rhombohedral BNb2 in R-3m, No. 166, constrained to the Zr2B lattice; DFT-PBEsol; density of states within about 0.2 eV of the Fermi level: 1.153 states/eV per atom
Cr3Si-type PtV3, -3% strain along [111], no Poisson relaxation; DFT (LDA); density of states within about 0.2 eV of the Fermi level: 1.396 states/eV per atom
HfPtNiZn in F-43m; HSE12+SOC; density of states within about 0.2 eV of the Fermi level: 0.412 states/eV per atom; mean Fermi velocity: 6.707 10⁵ m/s
tetragonal Ag2Al3CoMo2 in P4mm, No. 99; PBEsol+SOC; density of states within about 0.2 eV of the Fermi level: 0.689 states/eV per atom; largest spin moment on one atom: 1.456 μB; largest orbital moment on one atom, in size: 0.082 μB
cubic MgPd2Sb (110) surface in Fm-3m, No. 225, 9.1-Å-thick slab; r2SCAN+SOC (remark: doubtful); density of states within about 0.2 eV of the Fermi level: 0.317 states/eV per atom
rhombohedral Pd3SSeTl2 in R3m, No. 160; DFT-PBEsol; density of states within about 0.2 eV of the Fermi level: 0.541 states/eV per atom; shear modulus (Hill average): 19.00 GPa; Young's modulus (Hill average): 52.17 GPa; elastic constant C11: 97.13 GPa; elastic constant C12: 65.39 GPa; elastic constant C13: 46.73 GPa
Ir3Pt5 in P4/mmm; vdW-DF-C09 (remark: doubtful); density of states within about 0.2 eV of the Fermi level: 1.616 states/eV per atom
orthorhombic CuNiPdSn in Pmmm, No. 47; optB86b-vdW; density of states within about 0.2 eV of the Fermi level: 0.439 states/eV per atom; mean Fermi velocity: 5.821 10⁵ m/s
cubic CuNi in Pm-3m, No. 221; SCAN+rVV10; density of states within about 0.2 eV of the Fermi level: 1.377 states/eV per atom; mean Fermi velocity: 2.020 10⁵ m/s; spin polarisation near the Fermi level: -61.37 %; largest spin moment on one atom: 0.210 μB
Ta4Pd in I4/m, at 2.5 GPa; WC; density of states within about 0.2 eV of the Fermi level: 0.897 states/eV per atom
tetragonal Ca2Cl2CuO2 (100) surface in I4/mmm, No. 139, 3.8-Å-thick slab; DFT-r2SCAN; density of states within about 0.2 eV of the Fermi level: 0.197 states/eV per atom
tetragonal Au3Ni in P4/mmm, No. 123; WC+SOC; density of states within about 0.2 eV of the Fermi level: 0.596 states/eV per atom; mean Fermi velocity: 4.443 10⁵ m/s
orthorhombic ordered Al0.5In0.5Pt in Cmcm, No. 63; DFT-PBEsol; density of states within about 0.2 eV of the Fermi level: 0.266 states/eV per atom; shear modulus (Hill average): 51.90 GPa; Young's modulus (Hill average): 138.5 GPa; Poisson's ratio (Hill average): 0.334; longitudinal speed of sound in a polycrystal: 4.028 km/s; transverse speed of sound in a polycrystal: 2.011 km/s
monoclinic AgBa2In2 (010) surface in C2/m, No. 12, 5.2-Å-thick slab; DFT-HSE06; density of states within about 0.2 eV of the Fermi level: 0.662 states/eV per atom
orthorhombic Co2FePd3 in Pmm2, No. 25, -1% uniaxial strain parallel to [001]; AM05; density of states within about 0.2 eV of the Fermi level: 1.004 states/eV per atom; spin polarisation near the Fermi level: -72.80 %; largest spin moment on one atom: 2.930 μB
monoclinic Se3Ta2 in P21/m, No. 11, (100) plane strained biaxially by +0.75%; r2SCAN+SOC; density of states within about 0.2 eV of the Fermi level: 0.386 states/eV per atom
tetragonal SbSc2Se in P4/mmm, No. 123, constrained to the Sc2AsSe lattice; TPSS; density of states within about 0.2 eV of the Fermi level: 0.392 states/eV per atom; mean Fermi velocity: 6.191 10⁵ m/s
orthorhombic Fe2PdPt in Pmmm, No. 47; DFT-PBEsol; density of states within about 0.2 eV of the Fermi level: 0.641 states/eV per atom; mean Fermi velocity: 4.494 10⁵ m/s; spin polarisation near the Fermi level: -44.67 %; largest spin moment on one atom: 2.871 μB; orbital moment of the most magnetic element: 0.062 μB
RuCu2 in Immm; DFT (LDA); density of states within about 0.2 eV of the Fermi level: 1.028 states/eV per atom; mean Fermi velocity: 3.661 10⁵ m/s; Drude plasma energy (mean over directions): 6.346 eV; resistivity times mean free path, ρλ (mean over directions): 5.805 10⁻¹⁶ Ω m²
rhombohedral CoPd3Y2 in R-3m, No. 166; DFT-r2SCAN; density of states within about 0.2 eV of the Fermi level: 0.521 states/eV per atom; spin polarisation near the Fermi level: -26.09 %; largest spin moment on one atom: 1.794 μB
Ti3Ir2Ga3 in P-62m, on the lattice of Ti3Co2Ga3; BEEF-vdW; density of states within about 0.2 eV of the Fermi level: 0.415 states/eV per atom
hexagonal GeReTa in P-62m, No. 189; DFT-HSE06; density of states within about 0.2 eV of the Fermi level: 0.367 states/eV per atom
monoclinic Mo2V7 in C2/m, No. 12, at p = 2 GPa; DFT-r2SCAN; density of states within about 0.2 eV of the Fermi level: 1.291 states/eV per atom
orthorhombic Co2Ga5Sr in Immm, No. 71; DFT-PBEsol; density of states within about 0.2 eV of the Fermi level: 0.585 states/eV per atom; shear modulus (Hill average): 42.33 GPa; Young's modulus (Hill average): 106.9 GPa; Poisson's ratio (Hill average): 0.262; longitudinal speed of sound in a polycrystal: 4.390 km/s; transverse speed of sound in a polycrystal: 2.491 km/s
tetragonal BaCaSr4 (110) surface in P4/mmm, No. 123, 10.0-Å-thick slab; DFT-PBEsol (remark: doubtful: the cells may differ in a second way, such as a distortion that only some of them made, so their differences needn't come from the stated change); density of states within about 0.2 eV of the Fermi level: 1.284 states/eV per atom
cubic Ag2AlY in Fm-3m, No. 225; DFT (LDA); density of states within about 0.2 eV of the Fermi level: 0.354 states/eV per atom; mean Fermi velocity: 6.971 10⁵ m/s; shear modulus (Hill average): 23.90 GPa; Young's modulus (Hill average): 66.95 GPa; elastic constant C11: 135.5 GPa; elastic constant C12: 100.9 GPa
tetragonal ordered Co2Ge0.5Si0.5 in P4/mmm, No. 123, constrained to the Pt4GeSi lattice; PBEsol+SOC; density of states within about 0.2 eV of the Fermi level: 1.960 states/eV per atom; largest spin moment on one atom: 0.899 μB; largest orbital moment on one atom, in size: 0.080 μB
orthorhombic FeHf2Ir3 in Cmmm, No. 65; PBEsol+SOC; density of states within about 0.2 eV of the Fermi level: 0.810 states/eV per atom; largest spin moment on one atom: 2.042 μB; largest orbital moment on one atom, in size: 0.079 μB
hexagonal Ag3Ga3In (0001) surface in P63/mmc, No. 194, 11.9-Å-thick slab; DFT-PBEsol (remark: doubtful); density of states within about 0.2 eV of the Fermi level: 0.450 states/eV per atom
D022 Ni3V; TM; density of states within about 0.2 eV of the Fermi level: 0.642 states/eV per atom; mean Fermi velocity: 2.771 10⁵ m/s
orthorhombic Ni3Sb2 in Ibam, No. 72, (001) plane strained biaxially by +2%; DFT-HSE06; density of states within about 0.2 eV of the Fermi level: 0.322 states/eV per atom; energy relative to the unstrained cell: 7.411 meV/atom; mean in-plane stress, positive in tension: 3.753 GPa
rhombohedral Ca2InPd3 in R-3m, No. 166; DFT-r2SCAN; density of states within about 0.2 eV of the Fermi level: 0.432 states/eV per atom